Calculated properties

According to r2SCAN+rVV10, ZnCdSeS (space group R3m, rhombohedral) has a conventional cell volume (hexagonal axes, 12 atoms) of 284.3 Å³. According to GGA-PBEsol, zinc-blende CdS (space group F-43m) has a conventional cell volume of 198.4 Å³ and a number of atoms in the cell of 8.